Ca3Pd4Al4 in Immm; r2SCAN meta-GGA; C44 20.4 GPa; C55 22.4 GPa; C66 59.4 GPa